First-principles data

Q: What does r²SCAN give for Li2Ta2TeSe3 [P3m1, no. 156] (temperature: 300)?
A: The r2SCAN-BTE phonon thermal conductivity at 300 K, maximised over all directions is 8.28 W m-1 K-1, the isotopically pure average lattice thermal conductivity at 300 K (r2SCAN, BTE) is 6.12 W m-1 K-1, the r2SCAN BTE 4ph share of heat-carrying phonon scattering at T = 300 K is 6.9 %, the thermal-conductivity-weighted median phonon mean free path at 300 K from r2SCAN BTE calculations is 26.7 nm, the lattice thermal conductivity along the a axis at 300 K from the Boltzmann transport equation with r2SCAN is 8.28 W m-1 K-1 and the b-axis κl at T = 300 K obtained by solving the BTE with the r²SCAN functional is 8.28 W m-1 K-1.